Calculated properties

Within r2SCAN+rVV10, a bilayer with MoTeSe on top of Mo0.75W0.25S2 is found to have a binding energy per unit area of 17.6 meV/Å^2, an interlayer spacing of 3.46 Å and an interfacial dipole shift of 0.000485 eV.
a bilayer with HfSe2 on top of In2Se3-oct was studied in r2SCAN+rVV10, where its binding energy per unit area equals 13.2 meV/Å^2, its interlayer spacing equals 3.47 Å and its interfacial dipole shift equals -0.0378 eV.
Within r2SCAN+rVV10, a bilayer with SnSe2 on top of HfNBr is found to have a binding energy per unit area of 13.0 meV/Å^2, an interlayer spacing of 3.57 Å and an interfacial dipole shift of 0.0542 eV.
a bilayer with In2Se3-oct on top of SbI3 was studied in r2SCAN+rVV10, where its binding energy per unit area equals 11.00 meV/Å^2, its interlayer spacing equals 3.591 Å and its interfacial dipole shift equals 0.113 eV.